DFT results

[r2SCAN] NbPtGe [Pnma]: volume = 16 Å³ per atom
[r2SCAN] Ba2SrAg3Cu3Si3Te12 [P1]: volume = 32 Å³ per atom
[r2SCAN] Th(HSO4)2(SO4) [P-1]: volume = 13 Å³ per atom
[r2SCAN+rVV10] PdZrF8 [Pca21]: volume = 13 Å³ per atom
[r2SCAN] Zr3C [R-3c]: volume = 19 Å³ per atom
[r2SCAN] Ti5WIr4 [P4/mmm]: volume = 15 Å³ per atom
[GAM] ordered MgSe0.8Te0.2 [R3m]: volume = 29 Å³ per atom
[r2SCAN+rVV10] Nb3Te3S [P63/m], statistically disordered mixed crystal: volume = 24 Å³ per atom